Calculated properties

According to r2SCAN, a tetragonal ThIr₂Si₂(1 0 3) slab (P4/nmm, tetragonal) has an electron work function of 4.1 eV.